First-principles data

- B2 CoFe [Pm-3m]: GGA-PBEsol volume of the conventional unit cell (Z = 1) 22.21 Å³
- SnRhY [P-62m]: r²SCAN volume of the conventional unit cell 188.5 Å³, number of formula units Z 3, volume per atom 20.95 Å³
- ZnIn2SnN4 [I-4]: r²SCAN volume of the conventional unit cell (16 atoms) 232.2 Å³
- Cd4SSe3 [C2/m]: MACE-MPA-0 (machine-learned potential) volume of the conventional unit cell (16 atoms) 367.5 Å³
- Y2Hf2N3 [R-3m]: r²SCAN volume of the conventional unit cell (hexagonal axes, 21 atoms) 314.4 Å³
- InAlO3 [Pm-3m]: AM05 volume of the conventional unit cell 49.84 Å³, number of formula units Z 1
- Cd2Sc2AlMg3 [Immm]: r2SCAN-L volume of the conventional unit cell (Z = 2) 329.6 Å³
- CoFeB2 [P21/m]: MACE-MPA-0 (machine-learned potential) volume of the conventional unit cell 62.48 Å³, number of atoms in the cell 8
- alpha-anhydrous cadmium sulfate: HSE volume of the conventional unit cell (12 atoms) 151.4 Å³
- Ga4BaO7 [P63/m]: r²SCAN volume of the conventional unit cell 306.5 Å³, number of atoms in the cell 24
- W3SbSe5 [Cm]: r2SCAN+rVV10 volume of the conventional unit cell 754.9 Å³, number of formula units Z 4
- WNb2S2Se4 [P3m1]: rVV10 volume of the conventional unit cell 191.3 Å³, number of formula units Z 1